Computed values

When Zr2S (P63/mmc) is calculated with GFN1-xTB (tight binding), the volume of the conventional unit cell (6 atoms) is 148.8 Å³.
We ran r2SCAN on ScSbTe3 (R3m) and found that its volume of the conventional unit cell (hexagonal axes) is 483.2 Å³ and its number of atoms in the cell is 15.
We ran r2SCAN on CaCuSi (Imm2) and found that its volume of the conventional unit cell (36 atoms) is 656.3 Å³.
When zinc hexafluorotitanate (ZnTiF6) (Fm-3m) is calculated with HSE06, the volume of the conventional unit cell (32 atoms) is 473.8 Å³.